Calculated properties

At the PET-OMat-S (machine-learned potential) level, ordered Sn0.8Ge0.2S0.8Se0.2 (space group R3m) shows a lowest optical phonon at the zone centre (negative if imaginary) of 33.18 cm⁻¹. According to GGA-PBEsol, Ga3AlN3As (space group Pm) (+2.4% biaxial strain in the (001) plane) has a lowest optical phonon at the zone centre (negative if imaginary) of 66.26 cm⁻¹. At the HSEsol level, Nb2Ru (space group I4/mmm) shows a lowest optical phonon at the zone centre (negative if imaginary) of 161.6 cm⁻¹. At the PET-OMAD-S+D3(BJ) (machine-learned potential) level, 1T-hafnium disulphide (space group P-3m1) shows a lowest optical phonon at the zone centre (negative if imaginary) of 154.6 cm⁻¹. According to GGA-PBEsol, TaCu (space group Pmmn) has a lowest optical phonon at the zone centre (negative if imaginary) of 112.8 cm⁻¹, an electron-phonon coupling constant λ of 0.387 and an electrons' mean free path at 300 K of 7.226 nm. At the PET-MAD-S 1.6 (machine-learned potential) level, 4H-germanium (under biaxial strain of +1.2% in the (11-20) plane) shows a lowest optical phonon at the zone centre (negative if imaginary) of 47.47 cm⁻¹. At the HSE06 level, AgCd2InS4 (space group I-42m) (at 1.5 GPa) shows a lowest optical phonon at the zone centre (negative if imaginary) of 44.69 cm⁻¹. According to r²SCAN, ordered In0.6Al0.4P0.8Sb0.2 (space group Imm2) has a lowest optical phonon at the zone centre (negative if imaginary) of 45.98 cm⁻¹. At the Stillinger-Weber (force field) level, Cd3Zn2Se2Te3 (space group Imm2) (+2% biaxial strain in the (010) plane, other dimensions held) shows a lowest optical phonon at the zone centre (negative if imaginary) of 44.54 cm⁻¹. At the GGA-PBEsol level, CaCuAl (space group I4/mmm) shows a lowest optical phonon at the zone centre (negative if imaginary) of 72.83 cm⁻¹. According to r2SCAN+D3(BJ), As5P3 (space group P3m1) (+3% uniaxial strain along [11-20], other dimensions held) has a lowest optical phonon at the zone centre (negative if imaginary) of 83.48 cm⁻¹. According to r²SCAN, NiCo4Pd (space group P2/m) has a lowest optical phonon at the zone centre (negative if imaginary) of 94.14 cm⁻¹. At the HSE06 level, LaScTa2O8 (space group C2) shows a lowest optical phonon at the zone centre (negative if imaginary) of 84.82 cm⁻¹. At the PET-MAD-S 1.6 (machine-learned potential) level, ordered In0.5Al0.5P0.75As0.25 (space group P-4m2) ([110] axis strained by +3%, remaining dimensions unchanged) shows a lowest optical phonon at the zone centre (negative if imaginary) of 55.47 cm⁻¹. At the GGA-PBEsol level, ScNbCo4 (space group F-43m) (+2% biaxial strain in the (110) plane) shows a lowest optical phonon at the zone centre (negative if imaginary) of 63.70 cm⁻¹. At the GGA-PBEsol level, InGa2AsP2 (space group I-4m2) shows a lowest optical phonon at the zone centre (negative if imaginary) of 70.28 cm⁻¹, a mean lattice thermal conductivity at 300 K of 30.86 W/(m K), a lattice thermal conductivity across the c axis at 300 K of 33.56 W/(m K) and a mean lattice thermal conductivity at 300 K with a single isotope of each element of 31.37 W/(m K). According to GGA-PBEsol, VWMo2Si8 (space group Pmmm) has a lowest optical phonon at the zone centre (negative if imaginary) of 161.2 cm⁻¹, an electron-phonon coupling constant λ of 0.212 and an electrons' mean free path at 300 K of 9.496 nm. At the r2SCAN+D3(BJ) level, Hf2TiS2Se4 (space group P3m1) shows a lowest optical phonon at the zone centre (negative if imaginary) of 19.26 cm⁻¹. According to PBEsol0+SOC, ordered Ba0.5Sr0.5SO4 (space group R-3) (under an applied pressure of 15 GPa) has a lowest optical phonon at the zone centre (negative if imaginary) of -68.97 cm⁻¹. According to HSE06, Ra2SrHf2O7 (space group I4/mmm) (remark: doubtful: two programs disagree under PBEsol) has a lowest optical phonon at the zone centre (negative if imaginary) of 12.80 cm⁻¹. At the r²SCAN level, Ag2CuAsO4 (space group I-4) shows a lowest optical phonon at the zone centre (negative if imaginary) of -64.28 cm⁻¹. At the HSE06 level, CrFeRhGe (space group F-43m) (remark: doubtful: the run may have ended in a false, metastable or unconverged electronic or spin state) shows a lowest optical phonon at the zone centre (negative if imaginary) of -237.1 cm⁻¹. According to GGA-PBEsol, Tl3ClBr2 (space group P-3m1) has a lowest optical phonon at the zone centre (negative if imaginary) of 28.99 cm⁻¹, a mean electronic relative permittivity of 5.141 and a long-wavelength refractive index (mean over directions) of 2.267. According to HSE06, Y4NS3 (space group Cmmm) has a lowest optical phonon at the zone centre (negative if imaginary) of 112.5 cm⁻¹. According to HSE06, NiPtAg2O4 (space group P2/m) (uniaxial [010] strain of -3%) has a lowest optical phonon at the zone centre (negative if imaginary) of 23.22 cm⁻¹. According to PET-OMAD-S+D3(BJ) (machine-learned potential), H2GaCl5 (space group P1) has a lowest optical phonon at the zone centre (negative if imaginary) of 49.31 cm⁻¹. At the r²SCAN level, Sn2HfGeN4 (space group Cm) (+3% uniaxial strain along [010]) shows a lowest optical phonon at the zone centre (negative if imaginary) of 81.76 cm⁻¹, a mean electronic relative permittivity of 8.521 and a long-wavelength refractive index (mean over directions) of 2.919. According to r²SCAN, SrCuO2 (space group Cmcm) (-1% biaxial strain in the (010) plane) has a lowest optical phonon at the zone centre (negative if imaginary) of 82.32 cm⁻¹. At the GGA-PBEsol level, RuIr2CuAl4 (space group P4mm) shows a lowest optical phonon at the zone centre (negative if imaginary) of 83.83 cm⁻¹, a resistivity from phonons at 300 K (in the basal plane) of 8.359 μΩ cm, a resistivity from phonons at 300 K (along c) of 10.55 μΩ cm, an electron-phonon coupling constant λ of 0.181 and an electrons' mean free path at 300 K of 23.00 nm. According to SOGGA, CaCuO2 (space group P4/mmm) (+2% biaxial strain in the (100) plane) has a lowest optical phonon at the zone centre (negative if imaginary) of 74.91 cm⁻¹. At the r2SCAN+D3(BJ) level, tetradymite-type Sb2SeTe2 shows a lowest optical phonon at the zone centre (negative if imaginary) of 44.72 cm⁻¹. As measured, BeO (alpha, P63mc) has an electronic permittivity of 3 (300 K, approximate). As measured, BeO (bromellite, P63mc) has a size of the birefringence of 0.015 (at 589 nm). As measured, BeO (hexagonal, P63mc) has a refractive index of 1.72 (at 589 nm). According to r²SCAN, beta-beryllia has a lowest optical phonon at the zone centre (negative if imaginary) of 188.9 cm⁻¹, a mean electronic relative permittivity of 2.878, a long-wavelength refractive index (mean over directions) of 1.696 and a birefringence (extraordinary less ordinary index) of -0.014.